Calculated properties

## Ag3AsSe4 (space group P-43m)
SevenNet-0 (machine-learned potential) results
unit cell volume: 216.5 Å³
number of formula units Z: 1

## Al2AsSb (space group P3m1)
MACE-MPA-0 (machine-learned potential) results
unit cell volume (4 atoms): 105.5 Å³

## MoRu2Al (space group Fm-3m)
PW91 results
unit cell volume (Z = 4): 230.7 Å³
volume per atom: 14.42 Å³

## NaLiOs2O6 (space group P-62c)
r2SCAN meta-GGA results
unit cell volume (20 atoms): 245.8 Å³
volume per atom: 12.29 Å³